- amorphous germanium-tellurium-selenium (36 at.% Ge, 32 at.% Te and 32 at.% Se): r2SCAN+rVV10 (remark: a learned potential made the glass; this method failed its lab check; its conductivities tend to be low) Allen-Feldman thermal conductivity (600 K) 0.143 W/(m K)
- intermetallic ScMnAu<sub>2</sub> (#123), on the lattice of ScMnPt2: GGA-PBEsol density of states within about 0.2 eV of the Fermi level 0.835 states/eV per atom, mean Fermi velocity 3.849 10⁵ m/s, spin polarisation near the Fermi level -69.61 %, largest spin moment on one atom 2.810 μB, orbital moment of the most magnetic element 0.030 μB
- C<sub>8</sub>H<sub>12</sub>F<sub>6</sub>N<sub>4</sub>O<sub>6</sub>S<sub>2</sub>Zn (#2): r2SCAN+rVV10 formation energy -0.72 eV/atom
- intermetallic IrIn<sub>2</sub> (#140): r2SCAN meta-GGA (remark: doubtful) density of states within about 0.2 eV of the Fermi level 0.520 states/eV per atom
- Rb<sub>3</sub>SrMn<sub>2</sub>F<sub>9</sub> (rubidium strontium manganese fluoride) (#164): r2SCAN+U electron density of states mass 0.50 m_e, effective density of conduction states at 300 K 8.8e+18 per cm³, distance to the next conduction band of its spin 1.54 eV, hole density of states mass 48 m_e, effective density of valence states at 300 K 8.3e+21 per cm³, distance to the next valence band of its spin 0.00 eV
- Sr<sub>3</sub>MgTa<sub>2</sub>O<sub>9</sub> (strontium magnesium tantalum oxide) (#164): r2SCAN meta-GGA (remark: has imaginary modes) most imaginary phonon frequency -132 cm-1, highest phonon frequency 884 cm-1, highest longitudinal phonon frequency at gamma 880 cm-1
- intermetallic Ca<sub>4</sub>MgRh (#15): r2SCAN meta-GGA interband ε2 (0.5 eV) 83, interband ε2 (0.75 eV) 47, interband ε2 (1 eV) 29, interband ε2 (1.25 eV) 18, interband ε2 (1.5 eV) 12, interband ε2 (2 eV) 6.9
- intermetallic ThV<sub>2</sub>Al<sub>20</sub> (#227): r2SCAN meta-GGA mean Bader charge (Th) 1.18 e, mean Bader charge (V) -0.33 e, mean Bader charge (Al) -0.03 e
- trigonal SnS<sub>2</sub>(0001) grown on hexagonal Al<sub>5</sub>C<sub>3</sub>N(0001): r2SCAN+rVV10 work of separation 0.463 J/m², shortest distance across 2.59 Å, interface dipole 1.35 eV
- FeSi-type RuSi (P213), +1.5% biaxial strain in the (111) plane: HSE06 hybrid DFT volume 13.1 Å³/atom
- intermetallic MoNi<sub>5</sub>Pt<sub>6</sub> (#65): r2SCAN meta-GGA log moment slope with log volume 2.08, hydrostatic bulk modulus 242 GPa
- intermetallic WFe<sub>4</sub>Al (#216): r2SCAN meta-GGA site moments (W) -0.69 μB, site moments (Fe) 2.42 μB, site moments (Al) -0.07 μB
- MoP (molybdenum phosphide) (#187), (10-11) face: r2SCAN meta-GGA surface energy 2.11 J/m2
- Ba3InRuIrO9 (P63mc): r2SCAN meta-GGA field gradient Vzz (In) 1.01 ×10²¹ V/m², field gradient's asymmetry (In) 0.05, quadrupole coupling size (In) 18.8 MHz, highest NQR line (In) 3.13 MHz, field gradient Vzz (Ru) 2.43 ×10²¹ V/m²
- tetragonal CdSnP<sub>2</sub>(100)/tetragonal CdGeAs<sub>2</sub>(100) stack, coincidence cell 3: r2SCAN+rVV10 (remark: not checked against measurements) valence offset (film less substrate) -0.39 eV, conduction offset (film less substrate) 0.33 eV
- C<sub>7</sub>H<sub>5</sub>Br<sub>2</sub>NO<sub>2</sub> (#2), -2% uniaxial strain along [001]: DD-r2SCANH computed band gap 5.02 eV
- Ba3Te2O9 (P63/mmc): r2SCAN meta-GGA bulk over shear modulus 2.11, longitudinal sound speed 4.44 km/s, transverse sound speed 2.39 km/s, mean sound speed 2.67 km/s, Debye temperature 320 K, minimum lattice thermal conductivity 0.83 W/(m K)
- Cs2RbBiF6 (Fm-3m), (100) surface, ending in F over 2 Cs, from the bulk band edges: HSE06 hybrid DFT surface electron affinity 0.23 eV
- SrEr<sub>2</sub>O<sub>4</sub> (strontium erbium oxide) (#62): r2SCAN meta-GGA electron Frohlich coupling 2.63, electron polaron binding 173 meV, electron polaron mass 1.3 m_e, mean longitudinal polar phonon 64 meV
- C10H22O4 (P21/c): r2SCAN+rVV10 elastic constant (C44) 11.8 GPa, elastic constant (C55) 9.8 GPa, elastic constant (C66) 3.6 GPa, elastic constant (C15) 3.4 GPa, elastic constant (C25) -2.6 GPa, elastic constant (C35) -2.2 GPa
- 2H-YCuO<sub>2</sub>, -0.8% biaxial strain in the (10-10) plane: r2SCAN meta-GGA lowest optical phonon at the zone centre (negative if imaginary) 34.11 cm⁻¹, mean lattice thermal conductivity at 300 K 19.74 W/(m K), lattice thermal conductivity across the c axis at 300 K 18.16 W/(m K), lattice thermal conductivity along the c axis at 300 K 22.92 W/(m K), mean lattice thermal conductivity at 300 K with a single isotope of each element 20.06 W/(m K)
- LiN3 (C2/m): r2SCAN+rVV10 volume 10.4 Å³/atom
- PdSnS<sub>4</sub> (palladium tin sulfide) (#2): SevenNet-l3i5+D3(BJ) (machine-learned potential) shear modulus (Hill average) 12.17 GPa, Young's modulus (Hill average) 33.81 GPa, Poisson's ratio (Hill average) 0.389
- W<sub>2</sub>Pt<sub>2</sub>C (tungsten platinum carbide) (#164), (01-11) face: r2SCAN meta-GGA work function 4.66 eV
- BaNi<sub>2</sub>Ge (barium nickel germanide) (#59): r2SCAN meta-GGA volume 20.5 Å³/atom
- intermetallic Ca<sub>3</sub>In<sub>2</sub>Sn (#65): r2SCAN meta-GGA mean Bader basin volume (Ca) 15.5 Å³, mean Bader basin volume (In) 39.6 Å³, mean Bader basin volume (Sn) 44.5 Å³
- La6ZnGe (I4/mmm): r2SCAN meta-GGA unscreened plasma energy of free electrons 2.52 eV, least unscreened plasma energy over polarisations 2.04 eV, lowest plasmon 11.15 eV, plasmonic quality −ε1/ε2 at 633 nm 0.40, sunlight absorbed by an opaque piece 32 %, daylight through a 10 nm film 20 %
- NaLiWF<sub>6</sub> (sodium lithium tungsten fluoride) (#15): r2SCAN+U sizes of spin moments (with spin-orbit coupling, W) 0.91 μB, net spin moment (with spin-orbit coupling) 1.95 μB per formula unit
- Lu4Al2C5 (P-1): r2SCAN meta-GGA formation energy -0.50 eV/atom
- Zr6ZnAl (P4/mmm): r2SCAN meta-GGA unscreened plasma energy of free electrons 3.40 eV, lowest plasmon 16.12 eV, plasmonic quality −ε1/ε2 at 633 nm 0.15, sunlight absorbed by an opaque piece 38 %, daylight through a 10 nm film 22 %, width of hyperbolic range 0.00 eV
- MnNiSn (F-43m), (110) surface, 6.1 Å film: GGA-PBEsol work function 4.44 eV
- VWO<sub>4</sub> (vanadium tungsten oxide) (#109): r2SCAN+U density 7.57 g/cm³